First-principles data

Compound; Space group; System; Functional; Remark; Surface energy σ [J/m2]
CoNi₁₂Ga₂Sb; P4/mmm; (001) surface; DFT (r2SCAN); -; 1.65
Cr3Si-type Nb₃Pt; -; (100) surface; DFT (r2SCAN); -; 2.51
K2MnI5; I4mm; (100) surface, 8.3 Å film; vdW-DF; doubtful: it includes the strain energy of another functional's geometry; 0.15
K2SCl6; C2/m; (001) surface, 11.1 Å film; DFT (LDA); doubtful: it includes the strain energy of another functional's geometry; 0.13
B2 TiPt; -; (100) surface, outermost layer a half layer of Pt, subsurface Ti; DFT (r2SCAN); -; 1.50
NbVO₄; I4₁md; (110) surface, outermost layer 2 O, subsurface NbV; r2SCAN+U; -; 1.14
Y₄ZrRuRhN; Cc; (311̄) surface; DFT (r2SCAN); -; 1.37
Ge₇S₃; P3̄; (101̄0) surface; DFT (r2SCAN); -; 0.60
B₅PAs₃Sb; R3m; (112̄0) surface, 6.8 Å slab; r2SCAN+D3(BJ)-ATM; doubtful: it includes the strain energy of another functional's geometry; 1.54
ordered Ba₁.₅Sr₁.₅AsN; P6₃/mmc; (101̄2) surface; r2SCAN+rVV10; perhaps lowered by a distortion; 0.69
YbRh₂Si₂; I4/mmm; (001) surface, outermost layer a half layer of Yb, subsurface Si; DFT (r2SCAN); -; 1.64
Ti₅O; C2/c; (111̄) surface; DFT (r2SCAN); -; 2.29
Ag₅Ga₆O₁₂; Pmmn; (101) surface; DFT (r2SCAN); -; 1.01
MgPtTeO₆; P4₂nm; (100) surface; DFT (r2SCAN); -; 1.61
ε-Ni₃N; -; (112̄1) surface, spin-restricted; DFT (r2SCAN); -; 1.73
BeAl4Te7; P21; (001) surface; DFT (r2SCAN); -; 0.40
InAsSe; Pnma; (001) surface; r2SCAN+rVV10; -; 0.19
BaCuSi; Pnma; (101) surface; DFT (r2SCAN); -; 0.56
WNiPd; Pmmn; (032) surface, spin-restricted; DFT (r2SCAN); -; 2.53
A15 Mo3Pt; Pm-3n; (111) surface, ending in half a plane of Pt over 3 Mo; DFT (r2SCAN); -; 2.90
Fe2P-type Pt₂Ge; -; (202̄1) surface; DFT (r2SCAN); -; 1.24
SrZrO3; Cmcm; (110) surface; DFT (r2SCAN); -; 1.32
Zr5AlSn2; I4/mcm; (301) surface; DFT (r2SCAN); -; 1.75
Ba₂TiVO₆; I4₁/amd; (100) surface; DFT (r2SCAN); -; 1.13
Ta₃VNi₂; Fmm2; (001) surface; DFT (r2SCAN); -; 2.73
PdCu₅; Cmmm; (100) surface, 7.3 Å slab; DFT (r2SCAN); -; 1.74
Rb2CdZn2GeTe6; C2/c; (11-1) surface; DFT (r2SCAN); may be polar; 0.28
La₂NiRhO₆; P2₁/c; (102̄) surface; DFT (r2SCAN); -; 1.38
La2CoAg; P21/m; (010) surface, 6.7 Å film; PET-OMat-S (machine-learned potential); -; 0.58
LiCd2InSe4; Cm; (001) surface; DFT (r2SCAN); -; 0.32
LaPd2Al2; P4/nmm; (103) surface; DFT (r2SCAN); -; 1.22
YAu₂; I4/mmm; (110) surface, outermost layer YAu₂, subsurface YAu₂; DFT (r2SCAN); -; 1.00